Calculated properties

[DFT-r2SCAN] MgCaGe (space group Pnma), 300 K: wavenumber below which vibrational modes carry 50% of the heat current = 72 cm-1, wavenumber below which vibrational modes carry 90% of the heat current = 131 cm-1
[DFT-r2SCAN] Au₄Tl₂S₃ (space group Pmmn), 300 K: wavenumber below which vibrational modes carry 50% of the heat current = 23 cm-1, wavenumber below which vibrational modes carry 90% of the heat current = 105 cm-1
[DFT-r2SCAN] Ga₃In₂P₃S₃ (space group Pmm2), 600 K: wavenumber below which vibrational modes carry 50% of the heat current = 59 cm-1, wavenumber below which vibrational modes carry 90% of the heat current = 153 cm-1
[r2SCAN+rVV10] SnP2Se6 (space group R3), at 300 K: wavenumber below which vibrational modes carry 50% of the heat current = 32 cm-1, wavenumber below which vibrational modes carry 90% of the heat current = 80 cm-1
[r2SCAN+rVV10] K2PdSe2 (space group Immm), at 300 K: wavenumber below which vibrational modes carry 50% of the heat current = 49 cm-1, wavenumber below which vibrational modes carry 90% of the heat current = 111 cm-1
[DFT-r2SCAN] RhCuAsO₆ (space group P3̄1c), 600 K: wavenumber below which vibrational modes carry 50% of the heat current = 90 cm-1, wavenumber below which vibrational modes carry 90% of the heat current = 259 cm-1
[DFT-r2SCAN] Ca2Sb2O7 (space group Imma), at 300 K: wavenumber below which vibrational modes carry 50% of the heat current = 69 cm-1, wavenumber below which vibrational modes carry 90% of the heat current = 349 cm-1
[r2SCAN+U] Ni₂La₂O₅ (space group C2/c), 300 K: wavenumber below which vibrational modes carry 50% of the heat current = 51 cm-1, wavenumber below which vibrational modes carry 90% of the heat current = 203 cm-1
[r2SCAN+rVV10] Cs₂Se₃ (space group Cmc2₁), 300 K: wavenumber below which vibrational modes carry 50% of the heat current = 21 cm-1, wavenumber below which vibrational modes carry 90% of the heat current = 44 cm-1
[DFT-r2SCAN] ZnY₂BaO₅ (space group Pnma), 600 K: wavenumber below which vibrational modes carry 50% of the heat current = 56 cm-1, wavenumber below which vibrational modes carry 90% of the heat current = 247 cm-1
[DFT-r2SCAN] Ru₃Nb₂Ge₂ (space group R3m), 300 K: wavenumber below which vibrational modes carry 50% of the heat current = 97 cm-1, wavenumber below which vibrational modes carry 90% of the heat current = 200 cm-1
[DFT-r2SCAN] SnSiO₃ (space group P2/c), 600 K: wavenumber below which vibrational modes carry 50% of the heat current = 45 cm-1, wavenumber below which vibrational modes carry 90% of the heat current = 479 cm-1
[DFT-r2SCAN] Ta6S (space group C2/c), at 600 K: wavenumber below which vibrational modes carry 50% of the heat current = 49 cm-1, wavenumber below which vibrational modes carry 90% of the heat current = 143 cm-1
[r2SCAN+rVV10] BaGa2Te4 (space group P4/nbm), at 300 K: wavenumber below which vibrational modes carry 50% of the heat current = 27 cm-1, wavenumber below which vibrational modes carry 90% of the heat current = 92 cm-1
[DFT-r2SCAN] Mg₂SeS (space group I4̄2d), 600 K: wavenumber below which vibrational modes carry 50% of the heat current = 52 cm-1, wavenumber below which vibrational modes carry 90% of the heat current = 132 cm-1
[r2SCAN+rVV10] In₃Hg₂Ag₃Te₈ (space group P4̄), 300 K: wavenumber below which vibrational modes carry 50% of the heat current = 17 cm-1, wavenumber below which vibrational modes carry 90% of the heat current = 71 cm-1